1. ScPdGa5 (P4/mmm): PBEsol+DMFT electronic specific heat coefficient 5.425 mJ/(mol K²)
2. TaPd (Pm3̄m, No. 221): PBEsol+DMFT electronic specific heat coefficient 5.636 mJ/(mol K²)
3. Au₅Ni₂ (I4/mmm, No. 139), pressurized to 2 GPa: PBEsol+DMFT electronic specific heat coefficient 27.377 mJ/(mol K²)
4. Au4Ni (I4/mmm): PBEsol+DMFT electronic specific heat coefficient 8.465 mJ/(mol K²)